When amorphous Hf58Zr42 oxide is calculated with r2SCAN+rVV10 (remark: a learned potential made the glass), the S_vib(300 K) is 2.36 k_B per atom and the zero-point energy is 67.9 meV atom⁻¹.
We ran r2SCAN+rVV10 on amorphous Si44C26H24O6 at 2.116 g/cm³ (remark: a learned potential made the glass) and found that its S_vib(300 K) is 1.35 k_B per atom and its zero-point energy is 124 meV atom⁻¹.
When melt-quenched amorphous SrO-doped TiO2 (12 mol% SrO) is calculated with r2SCAN+rVV10 (remark: a learned potential made the glass), the S_vib(300 K) is 2.15 k_B per atom and the zero-point energy is 72.7 meV atom⁻¹.
When melt-quenched amorphous SiO2-B2O3-Al2O3 (13.1 mol% B2O3 and 11.9 mol% Al2O3, balance SiO2) is calculated with r2SCAN+rVV10 (remark: a learned potential made the glass; the cells have voids), the S_vib(300 K) is 1.67 k_B per atom and the zero-point energy is 107 meV atom⁻¹.
We ran r2SCAN+rVV10 on melt-quenched amorphous Si0.3C0.17N0.05H0.48 (density 2.214 g/cm³) (remark: a learned potential made the glass) and found that its S_vib(300 K) is 0.985 k_B per atom and its zero-point energy is 170 meV atom⁻¹.
When melt-quenched amorphous HfO2-Nb2O5-WO3-ZrO2 (26.3 mol% WO3, 24 mol% ZrO2 and 14.3 mol% Nb2O5, balance HfO2) is calculated with r2SCAN+rVV10 (remark: a learned potential made the glass; the cells have voids), the S_vib(300 K) is 2.42 k_B per atom and the zero-point energy is 71.2 meV atom⁻¹.
We ran r2SCAN+rVV10 on melt-quenched amorphous In2O3/Al2O3-doped SnO2 (15.8 mol% In2O3 and 5.5 mol% Al2O3) (remark: a learned potential made the glass) and found that its S_vib(300 K) is 2.37 k_B per atom and its zero-point energy is 68.6 meV atom⁻¹.
When amorphous Co56B28Hf10Ni6 is calculated with r²SCAN (remark: a learned potential made the glass), the S_vib(300 K) is 2.95 k_B per atom and the zero-point energy is 52.4 meV atom⁻¹.
We ran r2SCAN+rVV10 on melt-quenched amorphous SnO2-GeO2-WO3-Al2O3 (28.7 mol% GeO2, 17.4 mol% WO3 and 2.6 mol% Al2O3, balance SnO2) (remark: a learned potential made the glass) and found that its S_vib(300 K) is 2.36 k_B per atom and its zero-point energy is 73.9 meV atom⁻¹.
When melt-quenched amorphous C65B29N6 (density 2.743 g/cm³) is calculated with r2SCAN+rVV10 (remark: a learned potential made the glass), the S_vib(300 K) is 0.655 k_B per atom and the zero-point energy is 152 meV atom⁻¹.
When melt-quenched amorphous W35Ni25P25B15 is calculated with r²SCAN (remark: a learned potential made the glass), the S_vib(300 K) is 3.26 k_B per atom and the zero-point energy is 47.8 meV atom⁻¹.
We ran r2SCAN+rVV10 on amorphous Y39Hf31Zr30 oxide (remark: a learned potential made the glass) and found that its S_vib(300 K) is 2.47 k_B per atom and its zero-point energy is 64.2 meV atom⁻¹.